Computed values

Calculations on Cr1 Na1 O8 S2 in C2/m, No. 12 with PBE+U (remark: other calculations of this phase find no net moment) yield a magnetic moment of 3.0 μB per formula unit. Calculations on ilmenite NiTiO$_{3}$ with B3LYP (remark: not the ground state) yield a magnetic moment of 2.0 μB per formula unit. Calculations on ScInO3 in R-3 with r2SCAN yield a net moment per formula unit of 0.00 μB. Calculations on Ba3Ti2O6 in I4/mmm with r²SCAN+U yield a total spin moment per formula unit of 1.38 μB. Calculations on LuMoO$_{4}$ (lutetium molybdenum oxide) in C2/c, No. 15 with r²SCAN+U yield a magnetic moment per formula unit of 0.00 μB. Calculations on LuCo2Ge2 in I4/mmm with r2SCAN yield a magnetic moment of 0.00 μB per formula unit. Calculations on RhInSb (rhodium indium antimonide) in F$\bar{4}$3m, No. 216 with r²SCAN+rVV10 yield a total magnetic moment of 0.00 μB per formula unit. With HSE06+D3, we obtain for Al1 F1 O1 in Cmcm, No. 63 a total magnetic moment of 0.00 μB/formula unit. With r²SCAN+rVV10, we obtain for Sc2CS in R-3m a total magnetic moment of 0.00 μB per formula unit. Calculations on Pb2AlTaO6 in Fm-3m with HSE06 yield a net magnetic moment of 0.00 μB/formula unit. Calculations on K$_{2}$InMnF$_{6}$ (potassium indium manganese fluoride) in Fm$\bar{3}$m, No. 225 with PBE+U (remark: another spin order may be lower) yield a magnetic moment of 4.43 μB per formula unit. With r2SCAN, we obtain for Ag$_{2}$SnF$_{6}$ (silver tin fluoride) in P$\bar{3}$1m, No. 162 a magnetic moment of 0.00 μB per formula unit. With r2SCAN, we obtain for BaGe4 in I4/mmm a magnetic moment of 0.00 μB per formula unit. With r2SCAN, we obtain for SbSeI in Pnma a total magnetic moment of 0.00 μB/formula unit. Calculations on AcNbO4 in Cmc21 with r²SCAN+rVV10 yield a total magnetic moment of 0.00 μB/formula unit. With r2SCAN, we obtain for Ac$_{2}$Cu$_{2}$O$_{5}$ (actinium copper oxide) in Pbam, No. 55 a magnetic moment per formula unit of 0.00 μB. Calculations on TlAu2(CN)3 in R3m with r2SCAN yield a magnetic moment of 0.00 μB per formula unit. Calculations on BaSr$_{3}$S$_{4}$ (barium strontium sulfide) in I4/mmm, No. 139 with r2SCAN yield a net moment per formula unit of 0.00 μB. Calculations on Sc$_{2}$MgO (scandium magnesium oxide) in R3m, No. 160 with r2SCAN yield a magnetic moment of 0.00 μB/formula unit. Calculations on defect chalcopyrite HgGa$_{2}$Se$_{4}$ with r²SCAN+rVV10 yield a total spin moment of 0.00 μB/formula unit. Calculations on CoCuAs in P4/nmm with PBEsol+SOC yield a magnetic moment of 0.27 μB/formula unit. With r2SCAN, we obtain for CoRu$_{2}$ intermetallic in P$\bar{3}$m1, No. 164 (remark: other calculations of this phase find no net moment) a magnetic moment of 2.17 μB/formula unit. With r2SCAN, we obtain for O48 Si15 Tc1 Zn16 in P1, No. 1 (remark: the magnetic order is undecided) a net moment per formula unit of 3.00 μB. Calculations on Li$_{2}$Ag$_{2}$TiS$_{4}$ (lithium silver titanium sulfide) in I$\bar{4}$2m, No. 121 with HSE06 yield a magnetic moment per formula unit of 0.00 μB.